First-principles data

Crystal & Symmetry & Theory & Result \\
\hline
cubic Sc4P3S & Pm-3m & PET-OMAD-S (machine-learned potential) & conventional cell volume 142.5 Å³; number of formula units Z 1; volume per atom 17.81 Å³ \\
trigonal ZrSi7C4Ge4 & P3m1 & GGA-PBEsol & volume of the conventional unit cell (16 atoms) 236.8 Å³ \\
hexagonal TiAl5 & P6_322 & r²SCAN & unit cell volume 191.5 Å³; number of atoms in the cell 12 \\
In2Ga3As3Bi2 & R3m & HSE & unit cell volume (hexagonal axes, 30 atoms) 861.2 Å³ \\
monoclinic Sc2FeAlO6 & C2/m & PET-OMat-S (machine-learned potential) & volume of the conventional unit cell (Z = 2) 222.9 Å³ \\
tetragonal CdZnSi2As4 & I-4 & r²SCAN & cell volume V 362.7 Å³; number of formula units Z 2; volume per atom 22.67 Å³ \\
Cs2SnGeBi2 & P3m1 & GGA-PBE & unit cell volume (6 atoms) 255.5 Å³ \\
ZrMnSi & Pnma & r²SCAN & volume of the conventional unit cell 194.8 Å³; number of formula units Z 4 \\